Compound & Space group & Functional & Remark & Result \\
\hline
YZn on O-terminated diamond(001) & - & r2SCAN with HSE06 band edges & this method failed its lab check & electron injection barrier 4.19 eV; hole injection barrier 1.11 eV \\
GaNiO$_3$ & P$\bar{1}$ & r2SCAN+U & - & frequency of the highest phonon mode 708 1/cm; DOS-weighted average phonon frequency ω$_{av}$ 393 1/cm; θ$_D$ (from mean phonon frequency) 754 K; largest phonon band gap 0 1/cm; zero-point energy correction 73.1 meV atom⁻¹; isochoric specific heat capacity (298 K) 0.519 J/(g K) \\